| Crystal | Theory | Unit cell volume (24 atoms) [Å³] |
|---|---|---|
| C54 TiSi<sub>2</sub> | PET-MAD-S 1.6 (machine-learned potential) | 332.5 |